Calculated properties

hexagonal Y3Pd2Zn3 intermetallic in P-62m | r²SCAN | volume of the unit cell: 167.5 Å³ | number of atoms in the cell: 8
monoclinic CsBe2P3O10 in C2/c | r²SCAN | unit-cell volume: 885.8 Å³ | number of formula units Z: 4
rhombohedral hafnium zirconium nitride HfZrN2 in R-3m | r²SCAN | cell volume V (hexagonal axes): 142.0 Å³ | number of atoms in the cell: 12
hexagonal gadolinium gold arsenide Gd2AuAs2 in P6_3/mmc | r²SCAN | cell volume V: 232.8 Å³ | number of formula units Z: 2
monoclinic Ca2LaLuCu2Se6 in Pm | SevenNet-l3i5 (machine-learned potential) | volume of the unit cell (Z = 1): 299.8 Å³
half-Heusler HfIrAs in F-43m | LDA | volume of the unit cell (12 atoms): 217.0 Å³
monoclinic rubidium copper titanium oxide Rb3CuTiO4 in C2/m | r²SCAN | volume of the conventional unit cell (36 atoms): 830.2 Å³
tetragonal Mn2AlZn intermetallic in P4/mmm | SevenNet-0 (machine-learned potential) | cell volume V (4 atoms): 54.01 Å³
MnAu9Ni2 in P4/mmm | PET-OMat-S (machine-learned potential) | volume of the conventional unit cell (12 atoms): 198.2 Å³
BeAg2TiO4 in I-42m | PBEsol+U | cell volume V: 191.1 Å³ | number of formula units Z: 2 | volume per atom: 11.94 Å³
trigonal scandium gallium boride Sc2GaB2 in P-3m1 | r²SCAN | unit-cell volume: 143.6 Å³ | number of formula units Z: 2
orthorhombic PtAl3 intermetallic in Cmcm | PET-OMAD-S (machine-learned potential) | conventional cell volume (16 atoms): 239.7 Å³